DFT results

r2SCAN+rVV10 gives wurtzite AlAs a unit cell volume of 90.68 Å³ and a number of formula units Z of 2. r2SCAN+rVV10 predicts that Ba4Sn2Bi5 (I4/mmm) has a unit cell volume of 901.3 Å³ and a number of formula units Z of 2. DFT (r2SCAN) predicts that RbBS₃ (P2₁/c, monoclinic) has a unit cell volume of 478.6 Å³ and a number of formula units Z of 4. DFT-PBE gives PbCdMg₁₀ (P6̄2m, hexagonal) a unit cell volume (Z = 1) of 278.2 Å³. DFT (r2SCAN) predicts that Zn₃Pd₁₂Cr (P4/mmm, tetragonal) has a unit cell volume (16 atoms) of 233.1 Å³. PET-MAD-S 1.6 (machine-learned potential) gives AlCa₂Si (Amm2, orthorhombic) a unit cell volume of 207.8 Å³ and a number of atoms in the cell of 8. DFT (r2SCAN) gives Sr2Au7Zn (P-4m2) a unit cell volume (10 atoms) of 222.4 Å³. GFN1-xTB (tight binding) predicts that SnGeSi4N8 (Pm) has a unit cell volume of 163.3 Å³ and a number of atoms in the cell of 14. PBEsol+D3 predicts that ordered InSe₀.₅S₀.₅ (R3m, rhombohedral) has a unit cell volume (hexagonal axes) of 320.6 Å³, a number of atoms in the cell of 12 and a volume per atom of 26.72 Å³. DFT-PBEsol gives LaNiGa2 (Cmmm) a unit cell volume of 306.6 Å³ and a number of atoms in the cell of 16. DFT (r2SCAN) predicts that AlPtLa (P2₁/c, monoclinic) has a unit cell volume of 268.8 Å³ and a number of formula units Z of 4. DFT-PBEsol gives damiaoite (In₂Pt) a unit cell volume (12 atoms) of 259.1 Å³. PET-MAD-S 1.6 (machine-learned potential) predicts that Sr2ZnCuAs2 (P-6m2) has a unit cell volume (Z = 1) of 139.9 Å³. DFT (r2SCAN) predicts that CrK₂PN₄ (I4̄, tetragonal) has a unit cell volume (16 atoms) of 227.8 Å³. DFT-PBE gives hexagonal Gd2O3 (P-3m1) a unit cell volume of 72.34 Å³ and a number of atoms in the cell of 5. r2SCAN+D3(BJ) predicts that AlHgSF (P3m1, trigonal) has a unit cell volume of 92.75 Å³ and a number of atoms in the cell of 4. SevenNet-l3i5 (machine-learned potential) gives ordered Cd₀.₅Zn₀.₅O (R3m, rhombohedral) a unit cell volume (hexagonal axes) of 175.7 Å³ and a number of atoms in the cell of 12. DFT-PBE predicts that CuBa₂Tl₂O₆ (I4/mmm, tetragonal) has a unit cell volume of 363.2 Å³ and a number of formula units Z of 2. rev-vdW-DF2 gives BeS (P3̄m1, trigonal) a unit cell volume of 62.81 Å³, a number of atoms in the cell of 4 and a volume per atom of 15.70 Å³. DFT (r2SCAN) predicts that Ni₅USi₃ (Pnma, orthorhombic) has a unit cell volume (Z = 4) of 465.1 Å³ and a volume per atom of 12.92 Å³. PET-OMAD-S (machine-learned potential) gives ZnHgIn4S8 (F-43m) a unit cell volume of 1236 Å³ and a number of atoms in the cell of 56. hybrid DFT (HSE06) gives Co₄TaNbTi₂Si₄ (Pmm2, orthorhombic) a unit cell volume of 156.2 Å³ and a number of formula units Z of 1. DFT (r2SCAN) gives Ti₃Mg₂O₈ (P6₃mc, hexagonal) a unit cell volume of 283.1 Å³ and a number of formula units Z of 2. MACE-MPA-0 (machine-learned potential) gives ReWMoO9 (P2/m) a unit cell volume of 185.8 Å³, a number of atoms in the cell of 12 and a volume per atom of 15.48 Å³. r2SCAN+rVV10 predicts that Tl2PaPuSe4 (P2/m) has a unit cell volume of 236.6 Å³ and a number of formula units Z of 1. DFT (r2SCAN) predicts that Ga₃P₂Sb (P2/m, monoclinic) has a unit cell volume of 229.6 Å³ and a number of formula units Z of 2. DFT (r2SCAN) predicts that Cu₄RbS₃ (P4/mmm, tetragonal) has a unit cell volume (Z = 1) of 143.6 Å³ and a volume per atom of 17.95 Å³. r2SCAN+U+rVV10 predicts that TiCrRb₂Cl₆ (C2/m, monoclinic) has a unit cell volume of 522.0 Å³ and a number of formula units Z of 2. r2SCAN+rVV10 gives InLaS₂ (R3̄m, rhombohedral) a unit cell volume (hexagonal axes) of 342.5 Å³, a number of formula units Z of 3 and a volume per atom of 28.54 Å³. DFT-PBEsol predicts that Ru4Zn2AlGe (P4/mmm) has a unit cell volume of 105.6 Å³ and a number of formula units Z of 1. optPBE-vdW predicts that Fe₂SmC₂ (I4/mmm, tetragonal) has a unit cell volume (10 atoms) of 121.7 Å³. r2SCAN+U gives VO₅As (P4/n, tetragonal) a unit cell volume (14 atoms) of 167.4 Å³.